Formula, Space group, Method, Result
Gd3CuSnS7, P63, r2SCAN and HSE06, second-order elastic constant C11 113 GPa; second-order elastic constant C12 38.3 GPa; second-order elastic constant C13 48.5 GPa; second-order elastic constant C33 70.7 GPa; second-order elastic constant C44 32.1 GPa
BaIn4Sn3, P4/mmm, r2SCAN, second-order elastic constant C11 63.0 GPa; second-order elastic constant C12 39.2 GPa; second-order elastic constant C13 23.8 GPa; second-order elastic constant C33 64.5 GPa; second-order elastic constant C44 16.2 GPa; second-order elastic constant C66 5.0 GPa
CuSO4·5H2O, P-1, r2SCAN+rVV10, second-order elastic constant C45 -1.0 GPa; second-order elastic constant C46 -4.7 GPa; second-order elastic constant C56 2.1 GPa
YCo3Si2, Imma, r2SCAN, second-order elastic constant C11 348 GPa; second-order elastic constant C12 117 GPa; second-order elastic constant C13 124 GPa; second-order elastic constant C22 324 GPa; second-order elastic constant C23 78.7 GPa; second-order elastic constant C33 339 GPa
27R-SiC, R3m, r2SCAN, second-order elastic constant C11 525 GPa; second-order elastic constant C12 109 GPa; second-order elastic constant C13 51.2 GPa; second-order elastic constant C33 575 GPa; second-order elastic constant C44 173 GPa; second-order elastic constant C14 6.1 GPa
VB4O7, Cmcm, r2SCAN+U, second-order elastic constant C44 151 GPa; second-order elastic constant C55 179 GPa; second-order elastic constant C66 97.4 GPa
stibivanite-2M (VSb2O5), -, r2SCAN+U, second-order elastic constant C46 0.2 GPa
La5YGa6, Cmmm, r2SCAN, second-order elastic constant C11 106 GPa; second-order elastic constant C12 19.1 GPa; second-order elastic constant C13 45.5 GPa; second-order elastic constant C22 110 GPa; second-order elastic constant C23 46.8 GPa; second-order elastic constant C33 82.5 GPa
ordered Hf0.5Zr0.5C, R-3m, r2SCAN, second-order elastic constant C11 478 GPa; second-order elastic constant C12 114 GPa; second-order elastic constant C13 121 GPa; second-order elastic constant C33 472 GPa; second-order elastic constant C44 187 GPa; second-order elastic constant C14 8.1 GPa
ordered Ta7W0.5Mo0.5, P4/mmm, r2SCAN, second-order elastic constant C11 297 GPa; second-order elastic constant C12 173 GPa; second-order elastic constant C13 169 GPa; second-order elastic constant C33 295 GPa; second-order elastic constant C44 68.0 GPa; second-order elastic constant C66 70.3 GPa
Nb2Mn, I4/mmm, r2SCAN, second-order elastic constant C11 346 GPa; second-order elastic constant C12 146 GPa; second-order elastic constant C13 149 GPa; second-order elastic constant C33 307 GPa; second-order elastic constant C44 71.3 GPa; second-order elastic constant C66 56.4 GPa
C12H13N3O, P-1, r2SCAN+rVV10, second-order elastic constant C44 5.7 GPa; second-order elastic constant C55 8.5 GPa; second-order elastic constant C66 8.2 GPa; second-order elastic constant C14 -2.5 GPa; second-order elastic constant C15 4.3 GPa; second-order elastic constant C16 -2.4 GPa
Sc2MnPt3Si4, P-4m2, r2SCAN, second-order elastic constant C11 208 GPa; second-order elastic constant C12 106 GPa; second-order elastic constant C13 132 GPa; second-order elastic constant C33 250 GPa; second-order elastic constant C44 63.0 GPa; second-order elastic constant C66 77.1 GPa
Ba7Ti2Ta4O21, R-3m, r2SCAN, second-order elastic constant C11 252 GPa; second-order elastic constant C12 86.4 GPa; second-order elastic constant C13 70.2 GPa; second-order elastic constant C33 210 GPa; second-order elastic constant C44 50.1 GPa; second-order elastic constant C14 25.4 GPa
YCuF6, R-3, r2SCAN, second-order elastic constant C15 -12.1 GPa
LaZnGa2Al, I-4m2, r2SCAN, second-order elastic constant C11 139 GPa; second-order elastic constant C12 37.6 GPa; second-order elastic constant C13 55.6 GPa; second-order elastic constant C33 136 GPa; second-order elastic constant C44 44.9 GPa; second-order elastic constant C66 53.2 GPa